Simulation summary

intermetallic NdMg4Ga2 (P4_2/mnm, No. 136) was studied in r²SCAN, where its density equals 4.08 g/cm³, its energy above competing phases equals 34 meV/atom and its states at Fermi level equals 0.48 per eV per atom.
Within r²SCAN, intermetallic TiFeRh4Zn2 (P4/mmm, No. 123) is found to have an interband ε2 (0.5 eV) of 22, an interband ε2 (0.75 eV) of 30, an interband ε2 (1 eV) of 41, an interband ε2 (1.25 eV) of 37, an interband ε2 (1.5 eV) of 32 and an interband ε2 (2 eV) of 28.
the lanthanum cobalt aluminum silicide LaCoAl4Si2 (P4/mmm, No. 123) was studied in r²SCAN, where its resistivity times mean free path along worst axis equals 33.8 ×10⁻¹⁶ Ω m².
Sm3(BO3)S3 (P-1, No. 2) (at 600 K) was studied in r²SCAN, where its lattice thermal conductivity within one 100 nm grain (a) equals 1.6 W/(m K), its lattice thermal conductivity within one 100 nm grain (b) equals 1.1 W/(m K) and its lattice thermal conductivity within one 100 nm grain (c) equals 1.3 W/(m K).
Within r²SCAN, KCu2VS4 (Ama2) (remark: without LO-TO splitting) is found to have a highest zone-center phonon frequency of 487 cm-1.
K2SrTa2O7 (I4/mmm) was studied in r²SCAN, where its distance to the next valence band equals 0.00 eV.
the rubidium silver zinc chloride RbAgZn2Cl6 (C2/c, No. 15) was studied in r2SCAN+rVV10, where its nearest neighbours (Zn–Cl) equals 2.21 Å, its nearest neighbours (Ag–Cl) equals 2.46 Å and its nearest neighbours (Rb–Cl) equals 3.24 Å.
Within r²SCAN, Ag3GeF7 (Cm, No. 8) is found to have a static dielectric constant of 10.1.